Calculated properties

When a (010) slab of Mg3SeS2 (Cc, no. 9) is calculated with r²SCAN+rVV10, the surface energy is 0.70 J/m2.